Q: What does the study of adsorption in HSE06+D4 (starting from r2SCAN's structures) give for InIrCa (101) in Pnma?
A: The adsorption energy of O by HSE06+D4 is -0.60 eV.

Q: What does the study of adsorption in HSE06+D4 (starting from r2SCAN's structures) give for Si$_2$BP (101) in I$\bar{4}$2d?
A: The adsorption energy of O by HSE06+D4 is -2.11 eV.